Compound	Symmetry	Theory	Small-sphere absorption in water over the 400–700 nm range [μm²/μm³]	Small-sphere absorption in water over the 700–1350 nm range [μm²/μm³]
Ca₃Zn₄Al₇	No. 12	r²SCAN	12	4.3
YMg4Au2	P42/mnm	r²SCAN	21	3.5
La₂Pt₃AgZn₄	No. 115	r²SCAN	22	5.0
PdTe2	P-3m1	r2SCAN+rVV10	14	2.9
V₃Rh₂	No. 139	r²SCAN	8.7	3.3
Sr₂Zn₃In	No. 69	r²SCAN	38	4.6
ZnSc₄N₂S	No. 187	r²SCAN	20	12
PdPt₃In₂Te₆	No. 164	r2SCAN+rVV10	14	4.8
Ba₂PtIn	No. 38	r²SCAN	24	8.6
Sr₂Ni₅Ge₄	No. 69	r²SCAN	22	8.4
PdPt₃Cu₂	No. 70	r²SCAN	14	2.6
LaPdAuSn2	I-4m2	r²SCAN	19	7.6
LaAgGa₆	No. 123	r²SCAN	11	4.2
Lu₂Os₂Si₂C	No. 12	r²SCAN	11	4.0
CaAu₁₀Zn₂	No. 69	r²SCAN	26	2.8
La₂Cu₄ZnAl₃	No. 115	r²SCAN	24	5.1
LaAtBr	No. 63	r2SCAN+rVV10	8.9	12
MoRh2Pt	Ama2	r²SCAN	5.7	2.6
InIrO4	I41md	r²SCAN	15	11
La₃Te₂S	No. 12	r2SCAN+rVV10	20	19
Sc₈P₃NSe₄	No. 166	r²SCAN	12	14
Nb2PtAu	Cmmm	r²SCAN	15	3.9
Ti₈C₂N₃	No. 12	r²SCAN	16	5.4
HfTaSe4	P2/m	r2SCAN+rVV10	20	6.7
Ti₄InBiN₂	No. 187	r²SCAN	17	4.6
MgIr₂Sn	No. 123	r²SCAN	17	7.1
Pd5Sb2Te2	C2/m	r²SCAN	22	4.3
Ca₂Pt₃InAl₄	No. 115	r²SCAN	28	4.4
Y₅Au₄Al	No. 123	r²SCAN	24	7.2
La₂PtAl₃	No. 194	r²SCAN	14	5.0
MgPd₅S	No. 123	r²SCAN	18	2.8
Ca₃InBi₂N	No. 71	r2SCAN+rVV10	7.2	4.2